Calculated properties

[dielectric-dependent PBE0] a-LaO1.29N0.14/4H-SiC interface (remark: a learned potential made the glass): theoretical electronic band gap of the insulating layer = 3.917 eV
[dielectric-dependent PBE0] a-Ti0.7Sc0.3O1.85/In2AsP interface (remark: a learned potential made the glass; this method failed its lab check): theoretical electronic band gap of the insulating layer = 4.880 eV
[dielectric-dependent PBE0] a-Si0.6Be0.4O1.6/4H-SiC interface (remark: a learned potential made the glass): theoretical electronic band gap of the insulating layer = 9.267 eV
[dielectric-dependent PBE0] a-Si0.6Zr0.4O2/4H-SiC interface (remark: a learned potential made the glass): theoretical electronic band gap of the insulating layer = 7.749 eV
[dielectric-dependent PBE0] a-Sn0.6Sc0.4O1.8/SiGe3 interface (remark: a learned potential made the glass; this method failed its lab check): theoretical electronic band gap of the insulating layer = 3.973 eV